| Compound | Space group | Functional | Remark | Result |
|---|---|---|---|---|
| Ca2Pd4SiGeSb2 | Amm2, #38 | DFT (PBEsol) | - | unit cell volume 398.4 Å³; number of atoms in the cell 20 |
| Na2YSbO4 | P2/m | DFT (r2SCAN) | - | unit cell volume (8 atoms) 111.8 Å³ |
| Nb3NiSi2 | Pmc2_1, #26 | DFT (r2SCAN) | - | unit cell volume 1078 Å³; number of formula units Z 12 |
| Mg2Cu3Au4 | C2/m, #12 | DFT (r2SCAN) | - | unit cell volume 276.7 Å³; number of atoms in the cell 18 |
| wurtzite indium(III) arsenide | P6_3mc, #186 | GFN1-xTB (tight binding) | - | unit cell volume 112.4 Å³; number of formula units Z 2 |
| Cr2MnO4 | Fd-3m | DFT (PBEsol) | not the ground state | unit cell volume 596.8 Å³; number of atoms in the cell 56; volume per atom 10.66 Å³ |
| K2NaBi | P63/mmc | DFT-LDA | - | unit cell volume 289.0 Å³; number of formula units Z 2 |
| Sc4YInN6 | C2/m | PET-MAD-S 1.6 (machine-learned potential) | - | unit cell volume (24 atoms) 291.1 Å³ |
| HfNb3Sn2 | Amm2, #38 | SCAN+rVV10 | - | unit cell volume (12 atoms) 232.2 Å³ |
| Ca4CuAg | C2/c, #15 | DFT (r2SCAN) | - | unit cell volume (24 atoms) 735.6 Å³ |
| CuBe2 | Fd-3m, #227 | DFT (r2SCAN) | - | unit cell volume 211.9 Å³; number of atoms in the cell 24 |
| Zr6InSi | Pm-3, #200 | rev-vdW-DF2 | - | unit cell volume (Z = 1) 167.8 Å³ |
| β-magnesium arsenide | - | DFT (r2SCAN) | - | unit cell volume (5 atoms) 105.9 Å³ |
| IrIn | Pm-3m, #221 | optB88-vdW | - | unit cell volume (2 atoms) 34.96 Å³ |
| CaZn4Al2 | I4/mmm | DFT (r2SCAN) | - | unit cell volume 238.5 Å³; number of atoms in the cell 14; volume per atom 17.03 Å³ |
| Nb3SiN | Cmcm | DFT (r2SCAN) | - | unit cell volume (Z = 4) 281.8 Å³; volume per atom 14.09 Å³ |
| BaAuSn | P63/mmc | SG4 | - | unit cell volume (Z = 2) 183.6 Å³ |
| SnCl3 | C2/m | PBEsol+D3 | - | unit cell volume 468.5 Å³; number of formula units Z 4 |
| V4Zn4Co | I4/mmm, #139 | DFT (r2SCAN) | - | unit cell volume (18 atoms) 236.7 Å³ |
| La3SnC | Pnma, #62 | DFT (r2SCAN) | - | unit cell volume (20 atoms) 566.8 Å³ |
| MgZn2O3 | Immm, #71 | WC | - | unit cell volume (12 atoms) 115.5 Å³ |
| VReCl6 | P-1, #2 | r²SCAN+U+rVV10 | - | unit cell volume (16 atoms) 359.7 Å³ |
| Zn2Cd2STe3 | C2 | DFT (PBEsol) | - | unit cell volume (16 atoms) 453.0 Å³; volume per atom 28.31 Å³ |
| TaNi3Pd3Al | Fmm2, #42 | DFT (PBEsol) | - | unit cell volume 837.1 Å³; number of atoms in the cell 64 |
| Sr2O5I | C2, #5 | r²SCAN+D3(BJ)-ATM | - | unit cell volume 290.5 Å³; number of formula units Z 2 |
| PtAu5 | C2/m, #12 | PET-OMat-S (machine-learned potential) | - | unit cell volume 209.7 Å³; number of atoms in the cell 12 |
| CuMoTe2S6 | Pca21 | r²SCAN+rVV10 | - | unit cell volume (Z = 4) 846.0 Å³ |
| SnBi4S7 | P-3m1 | r²SCAN+rVV10 | - | unit cell volume 310.2 Å³; number of atoms in the cell 12 |
| KInSe | Cmcm | HSE12s | - | unit cell volume 353.4 Å³; number of atoms in the cell 12; volume per atom 29.45 Å³ |
| Sn2GeSiO8 | Cmm2, #35 | DFT (r2SCAN) | - | unit cell volume 245.4 Å³; number of atoms in the cell 24 |
| diindium tritelluride | R-3c, #167 | DFT (r2SCAN) | - | unit cell volume (hexagonal axes, Z = 6) 984.6 Å³ |
| HfIr3Rh3As4 | Amm2, #38 | DFT (PBE) | - | unit cell volume 348.7 Å³; number of atoms in the cell 22; volume per atom 15.85 Å³ |